DFT results

When PdGeSe3 (space group C2/m) is calculated with r2SCAN+rVV10, the hole mass along an axis tilted 16° from [101] is 0.58 m_0, the hole mass along an axis tilted 9° from [101̄] is 1.3 m_0 and the b-axis hole effective mass is 1.9 m_0. We ran r2SCAN+rVV10 on CuIn₂PSe₂ (space group No. 119) and found that its m* of holes parallel to the (001) plane is 0.79 m_0 and its hole effective mass along [001] is 1.0 m_0. When Ba₂CuNpS₅ (space group No. 36) is calculated with r2SCAN+rVV10, the hole effective mass along a is 1.5 m_0 and the hole effective mass along [001] is 3.3 m_0. We ran r²SCAN on Ga4SnO7 (space group Pmn21) and found that its b-axis hole effective mass is 2.0 m_0, its hole effective mass along a is 4.0 m_0 and its hole effective mass along [001] is 4.0 m_0. We ran r2SCAN+rVV10 on Cs₂CdH₂Br₆ (space group No. 12) and found that its b-axis hole effective mass is 0.53 m_0, its effective mass of holes at 6° to the c-axis is 3.2 m_0 and its hole effective mass at 6° from the a* axis is 33 m_0. We ran r²SCAN on IrAsP (space group No. 14) and found that its hole mass along an axis tilted 14° from [101̄] is 0.25 m_0, its b-axis hole effective mass is 0.29 m_0 and its hole mass along an axis tilted 14° from [101] is 1.3 m_0. We ran r2SCAN+rVV10 on Na₃CaEu₂BiSb₂ (space group No. 38) and found that its hole effective mass along a is 0.84 m_0 and its hole effective mass along [001] is 6.3 m_0. When NaAgMn₂Br₆ (space group No. 146) is calculated with r2SCAN+U+rVV10, the m* of holes parallel to the (001) plane is 3.1 m_0 and the hole effective mass along [001] is 2.8 m_0. When RuP₃O₉ (space group No. 15) is calculated with r²SCAN, the hole effective mass along [001] is 8.9 m_0 and the b-axis hole effective mass is 13 m_0. When LiPuBr₆ (space group No. 12) is calculated with r2SCAN+rVV10, the hole mass along an axis tilted 8° from [101̄] is 1.8 m_0, the b-axis hole effective mass is 5.7 m_0 and the hole mass along an axis tilted 8° from [101] is 8.1 m_0. We ran r²SCAN on EuY2TaO7 (space group Cmcm) and found that its hole effective mass along [001] is 1.4 m_0, its b-axis hole effective mass is 5.1 m_0 and its hole effective mass along a is 6.0 m_0. When C11H12N4O8Zn2 (space group P-1) is calculated with r2SCAN+rVV10, the hole eff. mass (18° from ab-plane normal) is 3.1 m_0, the hole effective mass mh* at 16° from [100] is 16 m_0 and the hole effective mass at 4° from the normal to the ac plane is 27 m_0. When Ga₂SeO₆ (space group No. 136) is calculated with r²SCAN, the m* of holes parallel to the (001) plane is 1.5 m_0 and the hole effective mass along [001] is 2.1 m_0. When Ba₃Tb₂IrO₉ (space group No. 164) is calculated with r²SCAN, the m* of holes parallel to the (001) plane is 2.8 m_0 and the hole effective mass along [001] is 3.7 m_0. We ran r²SCAN on strontium azide (Sr(N₃)₂) (space group No. 70) and found that its b-axis hole effective mass is 2.8 m_0, its hole effective mass along a is 6.3 m_0 and its hole effective mass along [001] is 28 m_0. We ran r²SCAN on DyErAg2O4 (space group P-3m1) and found that its m* of holes parallel to the (001) plane is 1.9 m_0 and its hole effective mass along [001] is 6.2 m_0. When BiAs₂S₄ (space group No. 1) is calculated with r2SCAN+rVV10, the hole mass along an axis tilted 23° from [110] is 0.98 m_0, the hole mass along an axis tilted 13° from [11̄1̄] is 1.2 m_0 and the hole mass along an axis tilted 21° from [011̄] is 2.5 m_0. We ran r²SCAN on RbTlPbO₃ (space group No. 11) and found that its b-axis hole effective mass is 1.0 m_0, its hole effective mass along a is 5.7 m_0 and its effective mass of holes along c* is 25 m_0. When Sr₂US₄ (space group No. 55) is calculated with r2SCAN+rVV10, the hole effective mass along [001] is 1.2 m_0 and the hole effective mass along a is 13 m_0. When ordered NaBa₀.₅Ca₀.₅Cl₃ (space group No. 146) is calculated with r2SCAN+rVV10, the m* of holes parallel to the (001) plane is 12 m_0 and the hole effective mass along [001] is 5.8 m_0. We ran r2SCAN+rVV10 on LaAmCl₆ (space group No. 174) and found that its m* of holes parallel to the (001) plane is 11 m_0 and its hole effective mass along [001] is 3.1 m_0. We ran r²SCAN on Tb₂SiO₄Se (space group No. 57) and found that its b-axis hole effective mass is 0.33 m_0, its hole effective mass along a is 21 m_0 and its hole effective mass along [001] is 35 m_0. When C₁₈H₁₅ClN₂O₂ (space group No. 2) is calculated with r2SCAN+rVV10, the hole effective mass at 7° from the a* axis is 3.1 m_0 and the hole mass along an axis tilted 6° from [011] is 10 m_0. When RbOH·H₂O (space group No. 14) is calculated with r²SCAN, the effective mass of holes at 2° to the c-axis is 4.8 m_0, the b-axis hole effective mass is 7.2 m_0 and the hole effective mass at 2° from the a* axis is 36 m_0.